At the DFT (r2SCAN) level, TiNb4V (P-1) shows a principal EFG component V_zz at the Ti site of -0.80 ×10²¹ V/m², a η_Q(Ti) of 0.59, an absolute value of eQV_zz/h at the titanium nucleus of 4.80 MHz, a highest Ti NQR frequency of 0.990 MHz, a principal EFG component V_zz at the V site of -0.65 ×10²¹ V/m² and a η_Q(V) of 0.25.